DFT results

Ir2RuCa4 in C2/m
functional: r2SCAN
conventional cell volume (14 atoms): 320.6 Å³
volume per atom: 22.90 Å³

AlY11F36 in P1
functional: r2SCAN
unit-cell volume (48 atoms): 585.6 Å³